Computed values

Calculations on GeTeSe [P21/m] with r2SCAN+rVV10 (remark: without scattering by electrons) yield a lattice thermal conductivity along the a axis at room temperature from the Boltzmann transport equation with r2SCAN of 0.77 W/m-K, a lattice contribution to the thermal conductivity along b at room temperature (Boltzmann transport, r2SCAN meta-GGA) of 2.92 W/m-K, a c-axis lattice thermal conductivity at room temperature from the Boltzmann transport equation with r2SCAN of 0.85 W/m-K, an average LTC at room temperature excluding isotope scattering, from r2SCAN Boltzmann transport calculations of 1.57 W/m-K and a r2SCAN-BTE phonon thermal conductivity at room temperature, maximised over all directions of 2.92 W/m-K. With r2SCAN, we obtain for PdPt2Sc2Zn [Ibam, #72] a reflectivity (450 nm) of 52 %, a reflectivity (550 nm) of 59 %, a reflectivity (633 nm) of 60 % and a reflectivity (650 nm) of 59 %. Calculations on Ca2N [R-3m] with RPBE yield a G_iso of 14.2 GPa, an isotropic modulus of elasticity E of 37.2 GPa, an effective isotropic Poisson ratio of 0.308, an elastic constant C11 of 94.7 GPa, an elastic constant C12 of 26.5 GPa and an elastic constant C13 of 4.5 GPa. With r2SCAN, we obtain for TaTiZn2 [P4/mmm, #123] a Fermi-level density of states g(E_F) in the presence of SOC of 0.42 per eV per atom and a cohesion energy calculated with SO coupling of 3.93 eV/atom. Calculations on Ca4GeMn4Sn3 [I4mm, #107] with r2SCAN (remark: not the ground state; doubtful) yield an elastic constant C44 of 33.29 GPa, a Poisson's ratio (Voigt–Reuss–Hill average) of 0.243, a polycrystalline longitudinal sound velocity of 4.449 km s⁻¹, a S-wave velocity of the polycrystalline material of 2.593 km s⁻¹ and a θ_D from elastic constants of 294.0 K. Calculations on MnNi2Pt [I-4m2, #119] with LDA yield a DOS within ~0.4 eV of E_F of 1.274 states/eV per atom and a maximum atom-resolved spin moment of 2.988 μ_B. Calculations on ScPdZn2 [Fm-3m] with r2SCAN yield an imaginary part of the interband dielectric function at 0.5 eV of 15, an imaginary part of the interband dielectric function at 0.75 eV of 17, an imaginary part of the interband dielectric function at 1 eV of 20, an imaginary part of the interband dielectric function at 1.25 eV of 18, an imaginary part of the interband dielectric function at 1.5 eV of 21 and an imaginary part of the interband dielectric function at 2 eV of 13. With r2SCAN+rVV10 with HSE06 band edges, we obtain for a Te vacancy (V_Te) in BaCa5Te6 [C2/m, #12] (Wyckoff site 8j, x = 0.24, y = 0.33, z = 0.74, optimal growth conditions for forming the defect) (remark: further charges may be stable) an energy of formation for net charge +2 with the electron chemical potential at the VBM of -2.42 eV, an energy of formation for net charge +1 with the electron chemical potential at the VBM of -1.23 eV and an energy of formation for net charge 0 with the electron chemical potential at the VBM of 0.80 eV. Calculations on AsBr6CdK [P312, #149] with r2SCAN+rVV10 yield a hole effective mass in the ab plane of 13 m_0 and a hole effective mass along c of 4.2 m_0. Calculations on As3Ga4In2N2Sb [P1, #1] with r2SCAN yield an atomic volume of 21 Å3/atom. With r2SCAN+U, we obtain for Ca2CrO6W [P-1, #2] an atomic volume of 11 Å3/atom. Calculations on Ti4Mn2O [Fd-3m] with r2SCAN yield a shear modulus of 84 GPa and a Young's modulus of elasticity of 205 GPa. With r2SCAN, we obtain for LiO4SiV [Cmcm, #63] an atomic volume of 10 Å3/atom. Calculations on Ag2CdS4Sn [I-42m, #121] with r2SCAN+rVV10 yield a density of states effective mass for electrons of 0.13 m_0, a conduction band effective density of states N_c at room temperature of 1.2e+18 cm^-3, an energy offset of the second conduction band from the first of 2.22 eV, a hole mass of 0.86 m_0, a hole density-of-states effective mass of 1.7 m_0 and an effective density of states in the valence band at room temperature of 5.4e+19 cm^-3. Calculations on C19H24N4O2 [P1, #1] with r2SCAN+rVV10 yield a density of states effective mass for electrons of 3.9 m_0, a conduction band effective density of states N_c at room temperature of 2e+20 cm^-3, an energy offset of the second conduction band from the first of 0.17 eV, a hole mass of 5.7 m_0, a hole density-of-states effective mass of 7.1 m_0 and an effective density of states in the valence band at room temperature of 4.8e+20 cm^-3. With PBEsol, we obtain for VSi2 [Cmcm] a calculated band gap E_g of 0.0 eV. Experimentally, VSi2 (P6222) has a band gap of 0 eV (a metal, no gap). With r2SCAN + SOC, we obtain for free carriers (electrons) in CdMgTe4Zn2 [I-42m, #121] a Seebeck coefficient S at T = 600 K and doping concentration 1e+18 cm⁻³ of -337 μV K⁻¹, a Seebeck coefficient S at T = 600 K and doping concentration 1e+19 cm⁻³ of -161 μV K⁻¹ and a Seebeck coefficient S at T = 600 K and doping concentration 1e+20 cm⁻³ of -89 μV K⁻¹. With r2SCAN+U, we obtain for Fe5O16P4 [P-1, #2] an atomic volume of 11 Å3/atom. With r2SCAN+U, we obtain for Ca4MnO5 [R-3m] (element: O) a surface oxygen vacancy formation energy of 5.63 eV. With r2SCAN with HSE06 band edges, we obtain for Mg substituting for Ga (Mg_Ga) in Ga4O8Si [C2/m, #12] (Wyckoff site 4i, x = 0.24, y = 0, z = 0.64) (remark: further charges may be stable) a number of unpaired electrons per defect of charge 0 of 1 and a number of unpaired electrons per defect of charge -1 of 0.00. With r2SCAN, we obtain for AlZn2Zr2 [Cmmm, #65] a bulk modulus of 114 GPa. With r2SCAN, we obtain for ThSi2-type Si2Y [I4_1/amd, #141] ((110) in-plane biaxial strain of -1.5%) a lattice constant a of 3.971 Å, a cell length c of 14.33 Å, a ρ_calc of 4.264 g cm⁻³, a mean nearest-neighbor separation of 2.556 Å, a shortest Y–neighbor distance in the first coordination shell of 3.013 Å and a distance from Y to its farthest first-shell neighbor of 3.114 Å. Measurements on unstrained Si2Y (alpha-ThSi2 type, I41/amd) find a = 4.04, c = 13.42 Å. Measurements on unstrained Si2Y (tetragonal, I41/amd) find a density of 4.39 g/cm³ (theoretical density). With r2SCAN, we obtain for NiZnZr [P-62m, #189] a real dielectric function ε_1(633 nm) of 1.7 and an ε_2 at 633 nm of 29. Calculations on Ag4PdF5 [I4/m] with r2SCAN yield a bulk modulus of 66 GPa. Calculations on Al2Cu2Ni3 [C2/m, #12] with r2SCAN yield an atomic volume of 12 Å3/atom. With r2SCAN+rVV10, we obtain for AgBr4RbSn [P2_1/m, #11] a rubidium 4p occupation number per atom of 6.0, an occupied Rb 4p band center relative to the valence band maximum of -10.09 eV, a silver 4d occupation number per atom of 9.9, an occupied Ag 4d band center relative to the valence band maximum of -2.29 eV, a tin 5s occupation number per atom of 1.9 and an occupied Sn 5s band center relative to the valence band maximum of -5.01 eV. With DD-RSH-CAM, we obtain for P substituting for Si (P_Si) in GeN4SiZn2 [P2_1, #4] a charge-state transition level (1+/0) referenced to the VBM of 4.76 eV and a charge-state transition level (1+/0) under the CBM of 0.04 eV. Calculations on ZrPtPdZn [Imm2] (on the lattice of ZrPtNiZn) with HSE06 (remark: without LO-TO splitting) yield a highest Γ-point phonon frequency of 215 cm-1. Calculations on a Sr vacancy (V_Sr) in Ra2Se3Sr [P-3m1, #164] with r2SCAN+rVV10 with HSE06 band edges yield a ZPL energy for electron capture by the -1 charge state of 1.86 eV, a structural relaxation energy after a defect of charge -1 captures an electron of 0.47 eV, a mean phonon energy ħω for electron capture at q = -1 of 15 meV, a lower-bound Huang-Rhys factor for capture of an electron by the defect with charge -1 of 31.4, a classical barrier for nonradiative electron capture in the -1 charge state of 1.03 eV and a vertical emission energy for radiative electron capture by the -1 state of 1.39 eV. With r2SCAN, we obtain for the (10-11) face of As3CsO8 [P-3, #147] a surface formation energy of 0.5 J m⁻². Calculations on the (2 0 1) face of As2Se3 [P2_1/m, #11] (terminated by half a layer of As16Se18 over 3 Se) with r2SCAN+rVV10 yield a mean tensile surface stress (τ_11 + τ_22)/2 of 0.3 N/m. With r2SCAN+rVV10 with HSE06 band edges, we obtain for the rhombohedral CrCl3 (0001)/monoclinic InGa3N4 (010) [wurtzite (11-20)] heterointerface a valence band lineup (CrCl3 measured from InGa3N4) of -2.33 eV and a conduction band lineup (CrCl3 measured from InGa3N4) of -0.61 eV.